When monoclinic RbPBr6 (C2/m, monoclinic) ((001)-plane biaxial strain: +3%, cell clamped out of plane) is calculated with GGA-PBEsol, the lowest q = 0 optical phonon frequency ν_opt (minus sign if imaginary) is 21.47 cm⁻¹.

When cubic Hf3N4 (Fd-3m, cubic) is calculated with GGA-PBEsol, the lowest q = 0 optical phonon frequency ν_opt (minus sign if imaginary) is 63.27 cm⁻¹.

When cubic RuScBa2O6 (Fm-3m, cubic) is calculated with HSEsol (remark: not the ground state), the lowest q = 0 optical phonon frequency ν_opt (minus sign if imaginary) is 124.1 cm⁻¹.

We ran HSE on CsCl-type RuSi (sheared by +1.12% between the [110] and [001] axes) and found that its lowest q = 0 optical phonon frequency ν_opt (minus sign if imaginary) is 214.6 cm⁻¹.